Simulation summary

Formula, Symmetry, Case, Theory, Result
Mg5Ga4Bi, P4/mmm, -, DFT-r2SCAN, electron occupation of the 6p subshell per bismuth atom 3.8; occupied Bi 6p band center relative to the Fermi level -3.15 eV
monoclinic Y2Rh2Sn3, C2/m, -, DFT-r2SCAN, principal EFG component Vzz at the Y site -4.66 ×10²¹ V/m²; quadrupole asymmetry parameter for yttrium 0.69; principal EFG component Vzz at the Rh site 5.46 ×10²¹ V/m²; quadrupole asymmetry parameter for rhodium 0.58
C10H8As3O6V, C2, -, rVV10, cell volume per atom 13 Å3/atom
cubic Sc6Al2ON, Fm-3m, -, DFT-r2SCAN, principal EFG component Vzz at the Sc site -4.73 ×10²¹ V/m²; quadrupole asymmetry parameter for scandium 0.00; Sc quadrupolar coupling magnitude 25.2 MHz; frequency of the uppermost Sc NQR line 5.39 MHz; principal EFG component Vzz at the Al site 0.00 ×10²¹ V/m²; principal EFG component Vzz at the O site 0.00 ×10²¹ V/m²
La2Au4AlGe3, P-4m2, -, DFT-r2SCAN, mean imaginary part of the interband dielectric function from 800 to 2500 nm 27
hexagonal Ta2NbN3, P-6, biaxially strained by -1.5% in the (0001) plane, DFT-r2SCAN, calculated band gap 0.0 eV
monoclinic Na4P4O8N4H4·2H2O(11-1) surface, C2/c, "H (out of PONH3) termination above OH (out of NaO2NH2), H (out of NaO2H), O, NaO2 (out of NaO2H), NaONH (out of NaO2NH2), PH, Na, PONH2 (out of PONH3) and NaPO, from the bulk band edges", DFT-HSE06, surface electron affinity χ 0.3 eV
monoclinic MgAg8In2, C2/m, -, DFT-r2SCAN, resistivity–mean free path product along the worst axis 13.5 ×10⁻¹⁶ Ω m²
triclinic CaSn2F6, P-1, "point defect V_F, atomic position 2i: 0.14, 0.92, 0.4", r2SCAN+rVV10 with HSE06 band edges, "ZPL energy for hole capture by the 0 charge state 2.99 eV; relaxation energy for hole capture in charge state 0 1.31 eV; mean phonon energy of the q → q + 1 hole-capture transition with q = 0 26 meV; HR factor S, lower limit (h⁺ capture, charge state 0) 50.4; classical energy barrier for hole capture by multiphonon emission at charge 0 0.54 eV; luminescence band maximum for radiative capture of a hole by the defect with charge 0 1.68 eV"
monoclinic Sr4RhTi3O12, C2/m, -, DFT-r2SCAN, mean Sr Bader volume 15.4 Å3; mean Rh Bader volume 10.3 Å3; mean Ti Bader volume 6.7 Å3; mean O Bader volume 12.2 Å3
rhombohedral K2LiAlF6(01-12) surface, -, K termination above F, DFT-r2SCAN, surface energy 0.4 J m-2
cristobalite-type BAsO4, I-4, "point defect O_i, in the growth regime where the defect forms most readily", r2SCAN with HSE06 band edges, ΔHf (EF = E_VBM + Eg/2) 3.58 eV